## CoO$_2$Se$_2$Sr$_2$Zn (Cm, #8), neutral native O interstitial (O$_{\mathrm{i}}$), 32-atom cell
r2SCAN meta-GGA results
net μ$_{spin}$ per cell: 0.000 Bohr magnetons
maximum atom-resolved spin moment: 2.305 Bohr magnetons

## MnPdPt$_{14}$ (P4/mmm, #123), neutral missing Pt atom (VPt) (site 4 of 5), 32-atom cell
BEEF-vdW results
remark: doubtful
net μ$_{spin}$ per cell: 8.732 Bohr magnetons

## Sr2SeBr2, S substituting for Br in a sheet, 1 in 14
r²SCAN+D3(BJ) results
net μ$_{spin}$ per cell: 1 Bohr magnetons
maximum atom-resolved spin moment: 0.727 Bohr magnetons

## Al$_2$As$_4$BIn (R3m, #160), neutral As on the Al site (AsAl) (site 2 of 2), 32-atom cell
r²SCAN+rVV10 results
remark: doubtful
net μ$_{spin}$ per cell: 0.222 Bohr magnetons
maximum atom-resolved spin moment: 0.042 Bohr magnetons